crystal; space group; functional; result
Na2ZnSi2S6; Cc; r2SCAN meta-GGA; "effective electron mass at 4° to the [10−1] direction 0.83 m_0; electron effective mass along b 1.3 m_0; CB effective mass m_e* at 25° from the a* direction 1.7 m_0"
Ba2CeInS5; Cmc21; r²SCAN+rVV10; "electron mass parallel to the a-axis 0.23 m_0; electron effective mass m_e* along the c direction 0.42 m_0; electron effective mass along b 0.82 m_0"
NaBiMoReO8; I-4; r²SCAN+U; "electron mass m* in the basal (ab) plane 3.9 m_0; electron effective mass m_e* along the c direction 7.5 m_0"
C20H14OS; P21/m; r²SCAN+rVV10; "electron effective mass along b 6.3 m_0; m_e* (7° from [100]) 9.8 m_0; effective electron mass at 7° to the ab-plane normal 44 m_0"
Sr2Bi2O5; P21/c; r2SCAN meta-GGA; "electron effective mass m_e* along the c direction 0.52 m_0; electron effective mass along b 1.5 m_0; electron effective mass m* parallel to the reciprocal axis a* 2.0 m_0"
CsRbSiO2S; C2/m; r²SCAN+rVV10; "m_e* (7° from [100]) 0.35 m_0; electron effective mass along b 0.41 m_0; effective electron mass at 7° to the ab-plane normal 0.47 m_0"
BaMnV2O8; C2/m; r²SCAN+U; "electron effective mass along b 1.7 m_0; m_e* (17° from [100]) 6.0 m_0; effective electron mass at 17° to the ab-plane normal 11 m_0"
CaB5O7F3; Cmc21; r2SCAN meta-GGA; "electron effective mass along b 0.57 m_0; electron effective mass m_e* along the c direction 0.65 m_0; electron mass parallel to the a-axis 0.72 m_0"
Ba2Sr3Sb4; P21/c; r²SCAN+rVV10; "electron effective mass along b 0.52 m_0; m_e* at 5° from c 0.73 m_0; CB effective mass m_e* at 5° from the a* direction 5.8 m_0"
Rb7H5Se; Cmcm; r²SCAN+rVV10; "electron mass parallel to the a-axis 1.1 m_0; electron effective mass along b 1.4 m_0; electron effective mass m_e* along the c direction 4.9 m_0"
CsPbI2Br; I4/mcm; r²SCAN+rVV10; "electron mass m* in the basal (ab) plane 0.28 m_0; electron effective mass m_e* along the c direction 0.29 m_0"
Ti2OsPtSb2; I-42d; r2SCAN meta-GGA; "electron mass m* in the basal (ab) plane 0.82 m_0; electron effective mass m_e* along the c direction 0.79 m_0"
C3H5N9O4; P21/m; r²SCAN+rVV10; "electron effective mass along b 10 m_0; effective electron mass at 6° to the ab-plane normal 40 m_0"
BaCu2SnSe3S; P1; r²SCAN+rVV10; "m_e* at 2° from c 0.17 m_0; effective electron mass at 19° to the [11−1] direction 0.27 m_0; effective electron mass at 18° to the [1−10] direction 0.53 m_0"
Li2Ca2Si2O7; P6122; r2SCAN meta-GGA; "electron mass m* in the basal (ab) plane 0.55 m_0; electron effective mass m_e* along the c direction 0.51 m_0"
C12H15Cl3NO5P; P21; r²SCAN+rVV10; "m_e* (6° from [100]) 8.8 m_0; electron effective mass along b 44 m_0; effective electron mass at 6° to the ab-plane normal 50 m_0"